First-principles data

formula  space group  method  result
Al3 B1 Ga2 N6  P31m, trigonal  r2SCAN  unit cell volume (Z = 1) 118.1 Å³; volume per atom 9.839 Å³
C8H20Cl4O6Tc  Fdd2, orthorhombic  r²SCAN+rVV10  unit cell volume (Z = 8) 3164 Å³